First-principles data

strontium zinc ruthenium oxide Sr3ZnRu2O9 (space group P-3m1)
functional: r²SCAN
ratio of bulk modulus to shear modulus: 2.09
longitudinal sound velocity vL: 6.59 km/s
speed of sound (transverse waves): 3.56 km/s
Debye sound velocity vD: 3.97 km/s
Debye temperature (ΘD): 513 K
κ_min: 1.4 W/m·K

strontium palladium chloride SrPdCl6 (space group R-3m)
functional: r²SCAN+rVV10
ratio of bulk modulus to shear modulus: 2.80
longitudinal sound velocity vL: 3.16 km/s
speed of sound (transverse waves): 1.55 km/s
Debye sound velocity vD: 1.74 km/s
Debye temperature (ΘD): 178 K
κ_min: 0.41 W/m·K

scandium gallium carbide Sc3GaC (space group Pm-3m)
functional: r²SCAN
remark: metallic, and in good metals electrons carry most of the heat
ratio of bulk modulus to shear modulus: 1.15
longitudinal sound velocity vL: 7.59 km/s
speed of sound (transverse waves): 4.82 km/s
Debye sound velocity vD: 5.30 km/s
Debye temperature (ΘD): 604 K
κ_min: 1.4 W/m·K

MnRhTeO6 (space group P-31c)
functional: r²SCAN+U
remark: metallic, and in good metals electrons carry most of the heat
ratio of bulk modulus to shear modulus: 2.24
longitudinal sound velocity vL: 5.47 km/s
speed of sound (transverse waves): 2.89 km/s
Debye sound velocity vD: 3.23 km/s
Debye temperature (ΘD): 428 K
κ_min: 1.2 W/m·K

Ca3Ir4Sn13 intermetallic (space group Pm-3n)
functional: r²SCAN
remark: metallic, and in good metals electrons carry most of the heat
ratio of bulk modulus to shear modulus: 2.52
longitudinal sound velocity vL: 3.89 km/s
speed of sound (transverse waves): 1.98 km/s
Debye sound velocity vD: 2.22 km/s
Debye temperature (ΘD): 232 K
κ_min: 0.54 W/m·K

Y3Co2Pt intermetallic (space group P4/mmm)
functional: r²SCAN
remark: metallic, and in good metals electrons carry most of the heat
ratio of bulk modulus to shear modulus: 1.79
longitudinal sound velocity vL: 4.42 km/s
speed of sound (transverse waves): 2.51 km/s
Debye sound velocity vD: 2.79 km/s
Debye temperature (ΘD): 305 K
κ_min: 0.71 W/m·K

FeCo7 intermetallic (space group Fmmm)
functional: r²SCAN
remark: metallic, and in good metals electrons carry most of the heat
ratio of bulk modulus to shear modulus: 2.25
longitudinal sound velocity vL: 6.10 km/s
speed of sound (transverse waves): 3.22 km/s
Debye sound velocity vD: 3.60 km/s
Debye temperature (ΘD): 482 K
κ_min: 1.4 W/m·K

barbosalite (Fe3P2O10H2)
functional: r²SCAN+U
ratio of bulk modulus to shear modulus: 2.04
longitudinal sound velocity vL: 6.84 km/s
speed of sound (transverse waves): 3.73 km/s
Debye sound velocity vD: 4.16 km/s
Debye temperature (ΘD): 565 K
κ_min: 1.7 W/m·K

Cr2Pd3Pt3 (space group Pmmm)
functional: r²SCAN
remark: metallic, and in good metals electrons carry most of the heat
ratio of bulk modulus to shear modulus: 2.71
longitudinal sound velocity vL: 4.58 km/s
speed of sound (transverse waves): 2.28 km/s
Debye sound velocity vD: 2.55 km/s
Debye temperature (ΘD): 310 K
κ_min: 0.84 W/m·K

ZrNiZn4 intermetallic (space group Pmma)
functional: r²SCAN
remark: metallic, and in good metals electrons carry most of the heat
ratio of bulk modulus to shear modulus: 2.49
longitudinal sound velocity vL: 4.96 km/s
speed of sound (transverse waves): 2.54 km/s
Debye sound velocity vD: 2.84 km/s
Debye temperature (ΘD): 344 K
κ_min: 0.92 W/m·K

Sr5Al4 intermetallic (space group C2/m)
functional: r²SCAN
remark: metallic, and in good metals electrons carry most of the heat
ratio of bulk modulus to shear modulus: 1.76
longitudinal sound velocity vL: 3.95 km/s
speed of sound (transverse waves): 2.25 km/s
Debye sound velocity vD: 2.50 km/s
Debye temperature (ΘD): 227 K
κ_min: 0.44 W/m·K

Sr4OI6 (space group P63mc)
functional: r²SCAN+rVV10
ratio of bulk modulus to shear modulus: 2.19
longitudinal sound velocity vL: 3.09 km/s
speed of sound (transverse waves): 1.65 km/s
Debye sound velocity vD: 1.84 km/s
Debye temperature (ΘD): 168 K
κ_min: 0.33 W/m·K

Y2Ir5P2 (space group P4/mmm)
functional: r²SCAN
remark: metallic, and in good metals electrons carry most of the heat
ratio of bulk modulus to shear modulus: 1.70
longitudinal sound velocity vL: 5.12 km/s
speed of sound (transverse waves): 2.94 km/s
Debye sound velocity vD: 3.26 km/s
Debye temperature (ΘD): 385 K
κ_min: 0.96 W/m·K

Sc6SbTe2 (space group Pnma)
functional: r²SCAN
remark: metallic, and in good metals electrons carry most of the heat
ratio of bulk modulus to shear modulus: 1.64
longitudinal sound velocity vL: 5.15 km/s
speed of sound (transverse waves): 2.99 km/s
Debye sound velocity vD: 3.32 km/s
Debye temperature (ΘD): 343 K
κ_min: 0.75 W/m·K

Y5Ir (space group C2/m)
functional: r²SCAN
remark: metallic, and in good metals electrons carry most of the heat
ratio of bulk modulus to shear modulus: 1.63
longitudinal sound velocity vL: 3.82 km/s
speed of sound (transverse waves): 2.22 km/s
Debye sound velocity vD: 2.46 km/s
Debye temperature (ΘD): 238 K
κ_min: 0.49 W/m·K

C14H18Br2N2Pd (space group P-1)
functional: r²SCAN+rVV10
ratio of bulk modulus to shear modulus: 2.03
longitudinal sound velocity vL: 3.07 km/s
speed of sound (transverse waves): 1.68 km/s
Debye sound velocity vD: 1.87 km/s
Debye temperature (ΘD): 259 K
κ_min: 0.77 W/m·K

BiSiSe3 (space group R-3)
functional: r²SCAN+rVV10
ratio of bulk modulus to shear modulus: 1.91
longitudinal sound velocity vL: 2.86 km/s
speed of sound (transverse waves): 1.59 km/s
Debye sound velocity vD: 1.77 km/s
Debye temperature (ΘD): 175 K
κ_min: 0.37 W/m·K

HfGa2Al (space group P4/mmm)
functional: r²SCAN
remark: metallic, and in good metals electrons carry most of the heat
ratio of bulk modulus to shear modulus: 2.57
longitudinal sound velocity vL: 4.38 km/s
speed of sound (transverse waves): 2.22 km/s
Debye sound velocity vD: 2.48 km/s
Debye temperature (ΘD): 289 K
κ_min: 0.75 W/m·K

Sr2LaPt intermetallic (space group P4/nmm)
functional: r²SCAN
remark: metallic, and in good metals electrons carry most of the heat
ratio of bulk modulus to shear modulus: 1.82
longitudinal sound velocity vL: 2.91 km/s
speed of sound (transverse waves): 1.64 km/s
Debye sound velocity vD: 1.82 km/s
Debye temperature (ΘD): 157 K
κ_min: 0.29 W/m·K

ZrSiTe4 (space group Cmc21)
functional: r²SCAN+rVV10
ratio of bulk modulus to shear modulus: 1.41
longitudinal sound velocity vL: 3.11 km/s
speed of sound (transverse waves): 1.88 km/s
Debye sound velocity vD: 2.08 km/s
Debye temperature (ΘD): 201 K
κ_min: 0.40 W/m·K

strontium palladium zinc germanide Sr2Pd4ZnGe3 (space group P-4m2)
functional: r²SCAN
remark: metallic, and in good metals electrons carry most of the heat
ratio of bulk modulus to shear modulus: 3.63
longitudinal sound velocity vL: 4.13 km/s
speed of sound (transverse waves): 1.85 km/s
Debye sound velocity vD: 2.09 km/s
Debye temperature (ΘD): 230 K
κ_min: 0.60 W/m·K

Y8Si5As (space group I-4)
functional: r²SCAN
remark: metallic, and in good metals electrons carry most of the heat
ratio of bulk modulus to shear modulus: 1.66
longitudinal sound velocity vL: 5.41 km/s
speed of sound (transverse waves): 3.13 km/s
Debye sound velocity vD: 3.47 km/s
Debye temperature (ΘD): 358 K
κ_min: 0.78 W/m·K

Ba3Pd2Al9 (space group Immm)
functional: r²SCAN
remark: metallic, and in good metals electrons carry most of the heat
ratio of bulk modulus to shear modulus: 1.42
longitudinal sound velocity vL: 4.91 km/s
speed of sound (transverse waves): 2.96 km/s
Debye sound velocity vD: 3.27 km/s
Debye temperature (ΘD): 339 K
κ_min: 0.73 W/m·K

Eu2PI (space group R-3m)
functional: r²SCAN+rVV10
ratio of bulk modulus to shear modulus: 1.42
longitudinal sound velocity vL: 3.35 km/s
speed of sound (transverse waves): 2.02 km/s
Debye sound velocity vD: 2.23 km/s
Debye temperature (ΘD): 211 K
κ_min: 0.42 W/m·K

quadruple perovskite Fe4Cu3TmO12
functional: r²SCAN+U
ratio of bulk modulus to shear modulus: 2.10
longitudinal sound velocity vL: 7.32 km/s
speed of sound (transverse waves): 3.95 km/s
Debye sound velocity vD: 4.41 km/s
Debye temperature (ΘD): 611 K
κ_min: 1.8 W/m·K

cesium lithium scandium iodide Cs2LiScI6 (space group P-3m1)
functional: r²SCAN+rVV10
ratio of bulk modulus to shear modulus: 2.66
longitudinal sound velocity vL: 2.18 km/s
speed of sound (transverse waves): 1.09 km/s
Debye sound velocity vD: 1.22 km/s
Debye temperature (ΘD): 107 K
κ_min: 0.21 W/m·K

MgCoNiGa intermetallic (space group F-43m)
functional: r²SCAN
remark: metallic, and in good metals electrons carry most of the heat
ratio of bulk modulus to shear modulus: 1.73
longitudinal sound velocity vL: 5.68 km/s
speed of sound (transverse waves): 3.25 km/s
Debye sound velocity vD: 3.61 km/s
Debye temperature (ΘD): 462 K
κ_min: 1.3 W/m·K

SrCaAuN (space group Cmcm)
functional: r²SCAN
ratio of bulk modulus to shear modulus: 1.74
longitudinal sound velocity vL: 3.95 km/s
speed of sound (transverse waves): 2.25 km/s
Debye sound velocity vD: 2.50 km/s
Debye temperature (ΘD): 267 K
κ_min: 0.60 W/m·K

TaNbRh2Sn2 (space group Pm)
functional: r²SCAN
ratio of bulk modulus to shear modulus: 2.39
longitudinal sound velocity vL: 5.18 km/s
speed of sound (transverse waves): 2.68 km/s
Debye sound velocity vD: 3.00 km/s
Debye temperature (ΘD): 332 K
κ_min: 0.81 W/m·K

Nb12MoO33 (space group P1)
functional: r²SCAN
ratio of bulk modulus to shear modulus: 2.49
longitudinal sound velocity vL: 7.59 km/s
speed of sound (transverse waves): 3.88 km/s
Debye sound velocity vD: 4.35 km/s
Debye temperature (ΘD): 539 K
κ_min: 1.5 W/m·K

LaYIn (space group P63/mmc)
functional: r²SCAN
remark: metallic, and in good metals electrons carry most of the heat
ratio of bulk modulus to shear modulus: 1.78
longitudinal sound velocity vL: 3.66 km/s
speed of sound (transverse waves): 2.07 km/s
Debye sound velocity vD: 2.30 km/s
Debye temperature (ΘD): 219 K
κ_min: 0.44 W/m·K

nickel palladium antimonide NiPd2Sb2 (space group Ibam)
functional: r²SCAN
remark: metallic, and in good metals electrons carry most of the heat
ratio of bulk modulus to shear modulus: 2.93
longitudinal sound velocity vL: 4.19 km/s
speed of sound (transverse waves): 2.03 km/s
Debye sound velocity vD: 2.28 km/s
Debye temperature (ΘD): 260 K
κ_min: 0.67 W/m·K